Computed values

Crystal; Space group; Method; Unit cell volume [Å³]; Number of formula units Z
C6H14Fe2N4O4Te2; P-1; HSE06+D3; 382.5; 1